When tetragonal Cu3Zn2Ga [No. 123] is calculated with G0W0 from r²SCAN, the lifetime of electrons at 2 eV by G0W0 is 25.8 fs, the inelastic mean free path of electrons at 2 eV by G0W0 is 26.8 nm, the inelastic mean free path of electrons at 5 eV by G0W0 is 5.5 nm, the lifetime of holes at 2 eV by G0W0 is 18.2 fs and the inelastic mean free path of holes at 2 eV by G0W0 is 10.7 nm.
We ran G0W0 from r²SCAN on hexagonal Mo2N [No. 194] and found that its lifetime of electrons at 2 eV by G0W0 is 7.0 fs, its inelastic mean free path of electrons at 2 eV by G0W0 is 3.5 nm, its inelastic mean free path of electrons at 5 eV by G0W0 is 0.6 nm, its lifetime of holes at 2 eV by G0W0 is 5.9 fs and its inelastic mean free path of holes at 2 eV by G0W0 is 1.6 nm.